- Cu3Si2 (R-3m, no. 166): r2SCAN volume of the conventional unit cell (hexagonal axes, 15 atoms) 182.8 Å³
- InN5Si3 (Cc, no. 9): r2SCAN volume of the conventional unit cell (36 atoms) 411.1 Å³, volume per atom 11.42 Å³
- AlNbRu3Ti (Amm2, no. 38): r2SCAN unit cell volume 174.3 Å³, number of atoms in the cell 12, volume per atom 14.52 Å³
- V6RhNi (Pm-3): PET-OMat-S (machine-learned potential) unit cell volume (8 atoms) 105.6 Å³